Calculated properties

DFT (r2SCAN) gives CaMg4Sn5 (P4/mmm) a Drude plasma energy ħΩ_p of 7.83 eV, a root-mean-square Fermi velocity of 11.3 ×10⁵ m/s, a product of resistivity and mean free path of 9.44 ×10⁻¹⁶ Ω m², a smallest intraband plasma frequency of 5.66 eV, a maximum Drude plasma frequency of 8.72 eV and a product of bulk resistivity and mean free path (ρ0λ) along the optimal axis of 7.94 ×10⁻¹⁶ Ω m².